DFT results

| Crystal | Space group | Case | expt. | Theory | Remark | Result |
|---|---|---|---|---|---|---|
| RhCu | Pmmn | - | - | r2SCAN | - | energy above the convex hull 62 meV atom⁻¹; cohesive energy 4.61 eV atom⁻¹; total DOS at the Fermi energy 1.03 per eV per atom; band-structure Sommerfeld coefficient γ_band 4.86 mJ/(mol K²); crystal density 10.77 g/cm3 |
| Y4MgAu5 | P4/mmm | - | - | r2SCAN | - | energy above the convex hull 54 meV atom⁻¹; cohesive energy 4.38 eV atom⁻¹; total DOS at the Fermi energy 0.51 per eV per atom; band-structure Sommerfeld coefficient γ_band 12.0 mJ/(mol K²); crystal density 10.29 g/cm3; formation energy per atom including spin-orbit coupling -0.870 eV atom⁻¹ |
| WSi2O7 | C2 | - | - | PET-MAD, harmonic, at constant volume, on a structure that the potential relaxed and DFT didn't | - | harmonic phonon heat capacity at 298 K calculated with a machine-learned potential 165 J/(mol K) |
| Sc8P3OS4 | R-3m | - | - | r2SCAN | - | energy above the convex hull 89 meV atom⁻¹; cohesive energy 5.62 eV atom⁻¹; total DOS at the Fermi energy 0.38 per eV per atom; band-structure Sommerfeld coefficient γ_band 14.2 mJ/(mol K²); crystal density 3.57 g/cm3 |
| MgSiPAs | I212121 | - | - | r2SCAN | - | lowest zone-centre optic mode frequency (negative when imaginary) 104.0 1/cm; isotropically averaged linear thermal expansion coefficient (TEC) at 300 K 3.785 ×10⁻⁶ K⁻¹; macroscopic Grüneisen parameter at 300 K 0.506; constant-pressure heat capacity (Cp) at 300 K 85.84 J/(mol K); absolute entropy at 298.15 K 99.88 J/(mol K) |
| Mn3Al | I4/mmm | - | - | r2SCAN | - | energy above the convex hull 0.0 meV atom⁻¹; cohesive energy 3.51 eV atom⁻¹; total DOS at the Fermi energy 0.54 per eV per atom; band-structure Sommerfeld coefficient γ_band 5.12 mJ/(mol K²); crystal density 5.94 g/cm3 |
| Zr5Bi | P-62m | - | - | r2SCAN | - | energy above the convex hull 115 meV atom⁻¹; cohesive energy 5.22 eV atom⁻¹; total DOS at the Fermi energy 1.10 per eV per atom; band-structure Sommerfeld coefficient γ_band 15.54 mJ/(mol K²); crystal density 7.86 g/cm3; formation energy per atom including spin-orbit coupling -0.081 eV atom⁻¹ |
| hcp Ru | P63/mmc | -0.75% uniaxial strain along [11-20] | unstrained Ru (A3, P63/mmc): Sommerfeld coefficient 2.8 mJ/(mol K²) | PBEsol+DMFT | - | coefficient of the T-linear term in the electronic heat capacity 2.166 mJ/(mol K²) |
| Mg2Cu2Al3 | C2/m | - | - | r2SCAN | - | energy above the convex hull 28 meV atom⁻¹; cohesive energy 3.31 eV atom⁻¹; total DOS at the Fermi energy 0.25 per eV per atom; band-structure Sommerfeld coefficient γ_band 4.20 mJ/(mol K²); crystal density 3.75 g/cm3 |
| amorphous As29Ge28Se43 | - | - | - | r²SCAN+rVV10 | a learned potential made the glass | vibrational entropy (300 K) 4.67 k_B per atom; vibrational zero-point energy 28.4 meV atom⁻¹ |
| AgCuPdO4 | Imma | - | - | r2SCAN | - | energy above the convex hull 39 meV atom⁻¹; cohesive energy 3.64 eV atom⁻¹; total DOS at the Fermi energy 0.39 per eV per atom; band-structure Sommerfeld coefficient γ_band 6.37 mJ/(mol K²); crystal density 6.86 g/cm3 |
| Zr2Pd9Te | P4/mmm | - | - | r2SCAN | - | energy above the convex hull 29 meV atom⁻¹; cohesive energy 4.85 eV atom⁻¹; total DOS at the Fermi energy 0.47 per eV per atom; band-structure Sommerfeld coefficient γ_band 13.4 mJ/(mol K²); crystal density 10.75 g/cm3; formation energy per atom including spin-orbit coupling -0.634 eV atom⁻¹ |
| Ag2GaAlO4 | P-3m1 | - | - | r2SCAN | - | phonon entropy at 50 K 12.0 J/(mol K); phonon entropy at 100 K 41.6 J/(mol K); phonon entropy at 200 K 104.0 J/(mol K); phonon entropy at 298 K 158.4 J/(mol K); phonon entropy at 600 K 278.4 J/(mol K); phonon entropy at 1000 K 375.2 J/(mol K) |
| La3Zn2Al | P4/mmm | - | - | r2SCAN | - | energy above the convex hull 31 meV atom⁻¹; cohesive energy 3.40 eV atom⁻¹; total DOS at the Fermi energy 0.95 per eV per atom; band-structure Sommerfeld coefficient γ_band 13.38 mJ/(mol K²); crystal density 5.92 g/cm3 |
| CaNiC2 | Amm2 | - | - | r2SCAN | - | energy above the convex hull 14 meV atom⁻¹; cohesive energy 5.75 eV atom⁻¹; total DOS at the Fermi energy 0.09 per eV per atom; band-structure Sommerfeld coefficient γ_band 0.84 mJ/(mol K²); crystal density 4.10 g/cm3 |
| Mn2Pt5Ge | Pbam | - | - | r2SCAN | - | energy above the convex hull 0.0 meV atom⁻¹; cohesive energy 5.42 eV atom⁻¹; total DOS at the Fermi energy 0.15 per eV per atom; band-structure Sommerfeld coefficient γ_band 2.80 mJ/(mol K²); crystal density 16.07 g/cm3; formation energy per atom including spin-orbit coupling -0.548 eV atom⁻¹ |